Nb4AuIn (space group Cmmm)
functional: PBEsol + SOC
energy below which phonons contribute half of the electrical resistivity at 77 K: 17 meV

NiRhGe (space group Pnma)
functional: r²SCAN
ρλ along the worst axis: 20.1 ×10⁻¹⁶ Ω m²

wurtz-stannite Ag2CdGeS4
functional: r²SCAN
largest linear electro-optic coefficient: 4.29 pm/V
(n³r)_max: 71.0 pm/V
highest n³r normalized by the relative permittivity in the field direction: 7.49 pm/V

Na3AuS2 (space group R-3c)
functional: r²SCAN
Au 5d orbital occupancy per atom: 9.5
normalized first moment of the occupied Au 5d projected density of states about the VBM: -3.34 eV
S 3p orbital occupancy per atom: 5.1
normalized first moment of the occupied S 3p projected density of states about the VBM: -1.60 eV

brownmillerite Sr2MnAlO5
functional: r2SCAN+U
n-type DOS effective mass: 1.7 m_0
CB effective density of states at 300 K: 5.3e+19 cm⁻³
energy difference from the first conduction band to the next with the same spin: 2.47 eV
effective mass of a hole (m*_h): 4.8 m_0
hole DOS effective mass: 7.9 m_0
valence band effective density of states N_v at 300 K: 5.6e+20 cm⁻³

CuAgHgSnSe4 (space group I-4)
functional: PET-OMat-S (machine-learned potential)
volume: 27.2 Å^3/atom

PbHfS3 (space group Pnma)
functional: HSE06 + SOC
undoped a-axis Seebeck coefficient at 900 K: -375 μV/K
intrinsic Seebeck coefficient along the b axis at 900 K: -233 μV/K
intrinsic c-axis thermopower at 900 K: 1006 μV/K

cubic C(100)/cubic IrP3(100) stack
functional: r2SCAN+rVV10
interface separation energy: 3.13 J m⁻²
minimum interfacial distance: 1.76 angstrom
dipole potential step across the interface: -0.25 eV

BaCa2WN4 (space group Pmn21)
functional: r²SCAN
remark: without LO-TO splitting
ω_max(Γ): 897 cm⁻¹

Mg2BeHg3Se3Te3 (space group Cm)
functional: PBEsol
arithmetic mean of the Voigt and Reuss shear moduli: 15.61 GPa
E_VRH: 41.90 GPa
Poisson's ratio (Voigt–Reuss–Hill average): 0.342
longitudinal wave speed c_L in a polycrystal: 3.233 km s⁻¹
S-wave velocity of the polycrystalline material: 1.583 km s⁻¹

Lu5NiPb3 (space group P63/mcm)
functional: r²SCAN
Pb 6s orbital occupancy per atom: 1.4
occupied Pb 6s band center relative to the Fermi level: -9.20 eV
Pb 6p orbital occupancy per atom: 3.1
occupied Pb 6p band center relative to the Fermi level: -2.48 eV

Sr3Ga2Ge2 (space group C2/m)
functional: r²SCAN
calculated E_gap: 0.00 eV

Im-3m Cr(100) on P63/mmc YCuO2(11-20)
functional: r2SCAN+rVV10 with HSE06 band edges
remark: this method failed a lab check: a barrier's change between two metals on one substrate
n-type SBH: 1.94 eV
p-type SBH: 1.99 eV

CaLa4Te5 (space group I4/mmm)
functional: r²SCAN
intrinsic resistivity at 300 K: 40.0 μΩ-cm

Hg2InAlCl4 (space group Cm)
functional: r²SCAN
enthalpy of formation: -1.14 eV atom⁻¹

Rb2SmYSe4 (space group P2/m)
functional: r2SCAN+rVV10
mean atoms-in-molecules (AIM) charge on Rb: 0.79 e
mean atoms-in-molecules (AIM) charge on Sm: 1.89 e
mean atoms-in-molecules (AIM) charge on Y: 1.98 e
mean atoms-in-molecules (AIM) charge on Se: -1.36 e